Calculated properties

CaHfBr6 [Pmma]
functional: SevenNet-0+D3(BJ) (machine-learned potential)
unit-cell volume: 440.8 Å³
number of atoms in the cell: 16

Mg2SeBr2 [P-3m1]
functional: r²SCAN+D4
volume of the conventional unit cell: 120.8 Å³
number of atoms in the cell: 5

CaTa2Sb2O11 [Cm]
functional: DFT (PBEsol)
cell volume (32 atoms): 479.7 Å³
volume per atom: 14.99 Å³

Tl2Fe3O3(SO4)2 [P321]
functional: r2SCAN meta-GGA
conventional cell volume (Z = 1): 297.5 Å³

Sn2Pb3S2Te3 [Cm]
functional: r2SCAN meta-GGA
unit cell volume (20 atoms): 620.1 Å³
volume per atom: 31.01 Å³

YNi2In [P63/mmc]
functional: DFT (PBEsol)
unit cell volume (Z = 2): 137.1 Å³

Sr3SeTe2 [P-3m1]
functional: r2SCAN meta-GGA
conventional cell volume (Z = 1): 211.9 Å³
volume per atom: 35.31 Å³

CdHgZn2Te4 [R3m]
functional: DFT-LDA
unit cell volume (hexagonal axes): 724.7 Å³
number of atoms in the cell: 24

PtCuZn4 [C2/m]
functional: PET-OMat-S (machine-learned potential)
unit-cell volume (12 atoms): 169.7 Å³

TiTaNbC3 [P-3m1]
functional: SevenNet-0 (machine-learned potential)
volume of the unit cell: 131.6 Å³
number of formula units Z: 2

CuZnTe2 [P3m1]
functional: r2SCAN meta-GGA
cell volume (Z = 1): 106.6 Å³

CoRhSb4 [Pc]
functional: DFT (PBEsol)
conventional cell volume (12 atoms): 247.6 Å³

SbCl5 [P21/c]
functional: HSE06+D3
volume of the conventional unit cell: 1441 Å³
number of formula units Z: 8

BaMgSi [Pnma]
functional: r2SCAN meta-GGA
unit-cell volume (12 atoms): 334.8 Å³

Mg3Al2Si3N8 [Pm]
functional: DFT (PBEsol)
unit-cell volume: 169.5 Å³
number of formula units Z: 1

BeCu2ZrS4 [P1]
functional: DFT (PBEsol)
cell volume: 273.0 Å³
number of atoms in the cell: 16
volume per atom: 17.06 Å³

LiCu2PSe4 [I-4]
functional: r2SCAN meta-GGA
volume of the unit cell: 335.4 Å³
number of atoms in the cell: 16

Eu3ReB7 [Cmcm]
functional: PBE+U
unit cell volume (44 atoms): 566.7 Å³
volume per atom: 12.88 Å³

Zn3S2Te [I-4m2]
functional: r²SCAN+D3(BJ)
volume of the conventional unit cell: 263.7 Å³
number of atoms in the cell: 12

RuWO5 [Amm2]
functional: CHGNet 0.3.0 (machine-learned potential)
volume of the conventional unit cell: 189.4 Å³
number of formula units Z: 2

TiRuO4 [Cmmm]
functional: PET-OMat-S (machine-learned potential)
unit cell volume: 129.7 Å³
number of formula units Z: 2

Mo8Cr [I4/mmm]
functional: DFT (PBEsol)
volume of the conventional unit cell (Z = 2): 268.2 Å³
volume per atom: 14.90 Å³

GdHg3 [P63/mmc]
functional: r2SCAN meta-GGA
unit cell volume: 190.6 Å³
number of atoms in the cell: 8
volume per atom: 23.83 Å³

Hf2PdSb3 [P-4m2]
functional: PET-OMat-S (machine-learned potential)
unit cell volume: 134.0 Å³
number of formula units Z: 1
volume per atom: 22.33 Å³